As2 C2 F12 N2 Te4 in P2$_1$/c, monoclinic, at 2 GPa | HSE06+D3(BJ) (remark: doubtful) | hole eff. mass (directional harmonic avg.): 2.997 m0
Co2 Ni7 Sc3 in R$\bar{3}$m, rhombohedral | r²SCAN | density: 7.08 g/cc
Ag1 Au1 Sn2 Te4 in P2/m, monoclinic | r2SCAN+rVV10 | Sn 5p orbital occupancy per atom: 2.1 | Te 5s orbital occupancy per atom: 1.8 | Te 5s-band center vs. E$_F$ (occupied states): -11.46 eV | Te 5p orbital occupancy per atom: 4.3 | Te 5p-band center vs. E$_F$ (occupied states): -3.10 eV
In1 K2 O6 Pu1 in Fm$\bar{3}$m, cubic | r2SCAN shifted to the HSE06 gap | energy at which direct absorption first reaches 10 per micrometre: 2.93 eV | direct optical absorption coefficient α at λ = 589 nm: 0.00 per μm | ideal solar cell efficiency for a 0.5 μm thick absorber with direct absorption only: 6.2 %
B3 C2 Nb4 in Cmcm, orthorhombic | r²SCAN | Fermi-level density of states: 0.18 per eV per atom
Co2 F6 Ni1 in P4$_2$/mnm, tetragonal, at 600 K | r2SCAN+U | 100 × F$_{cubic}$/F$_{harmonic}$ at classical thermal displacements: 29 | 4ph percentage of the scattering rate of heat-carrying modes: 18 | off-diagonal contribution to lattice thermal conductivity in percent: 16
B2 Fe1 Mn1 O6 in P$\bar{1}$, triclinic | r2SCAN+U | electric field gradient V$_{zz}$ at B: 2.76 ×10²¹ V/m² | asymmetry parameter η of the B EFG tensor: 0.16 | B NQCC (absolute value): 2.71 MHz | highest nuclear quadrupole resonance frequency of boron: 1.36 MHz
Hf1 N4 Ti4 in I4/m, tetragonal | r²SCAN | magnetization M: 0.00 Bohr magnetons per atom
Cr2 Cu1 O8 Pa1 in I$\bar{4}$m2, tetragonal | r2SCAN+U | energy above the convex hull: 155 meV/atom | density: 5.72 g/cc | formation energy with SOC: -2.194 eV atom⁻¹
P21/c As2S3(010) on I-42m Cu2ZnSiTe4(110) | r2SCAN+rVV10 | work of separation: 0.39 J/m2 | minimum interfacial distance: 2.28 Å | interfacial dipole: -0.42 eV
Ca5Pd6Ge6 in Im-3m | r²SCAN | interband ε$_2$ at 0.5 eV: 35 | interband ε$_2$ at 0.75 eV: 26 | interband ε$_2$ at 1 eV: 13 | interband ε$_2$ at 1.25 eV: 9.1 | interband ε$_2$ at 1.5 eV: 11 | interband ε$_2$ at 2 eV: 15
thiospinel FeSc$_2$S$_4$ | r²SCAN | paramagnetic Curie temperature θ$_p$: -77 K [measured: Curie-Weiss temperature -45 K (spinel, approximate value)]
C$_{16}$H$_{15}$N$_3$O$_3$S in P$\bar{1}$, triclinic | r2SCAN+rVV10 shifted to the HSE06 gap | n$_∞$: 1.92 | clamped-ion dielectric permittivity ε(∞): 3.70 | real part of the complex refractive index at 589 nm: 2.08 | birefringence Δn at long wavelengths: 0.694 | birefringence (λ = 589 nm): 0.996 | energy at which direct absorption first reaches 1 per micrometre: 2.84 eV
Ca1 Ga1 Ir1 in Pnma, orthorhombic | r²SCAN | partial DOS of Ca 3d states at E$_F$ per eV and Ca atom: 0.23 | partial DOS of Ir 5d states at E$_F$ per eV and Ir atom: 0.43 | partial DOS of Ga 4s states at E$_F$ per eV and Ga atom: 0.063 | partial DOS of Ga 4p states at E$_F$ per eV and Ga atom: 0.41
Cd4Sb3As in Pc | HSE | calculated bandgap energy: 0.42 eV
dolomite-type CaSn(BO$_3$)$_2$, temperature: 300 | Boltzmann equation in PET-MAD, on a structure that the potential relaxed and DFT didn't | κ$_C$/(κ$_P$ + κ$_C$) at room temperature (phonon BTE, ML potential): 2.68 % | Γ$_{4ph}$/Γ$_{total}$ of heat-carrying modes (300 K, BTE, ML potential): 4.4 % | phonon mean free path at 50% cumulative lattice thermal conductivity at room temperature (BTE, machine-learning potential): 52.4 nm | κ$_L$ along a at room temperature (MLIP, BTE): 12.63 W/m-K | κ$_{lat}$ along the b axis at room temperature from the phonon Boltzmann equation with a machine-learned potential: 12.63 W/m-K | c-axis lattice thermal conductivity at room temperature from the Boltzmann transport equation with a machine-learned potential: 7.89 W/m-K